DFT results

Within r2SCAN, Sr$_{3}$LaWN$_{5}$ [Cmcm, orthorhombic] is found to have a magnetic moment per formula unit of 0.00 μB.
Within r²SCAN+rVV10, Hg$_{2}$Sb$_{2}$Te$_{3}$ [R$\bar{3}$m, rhombohedral] is found to have a net moment per formula unit of 0.00 μB.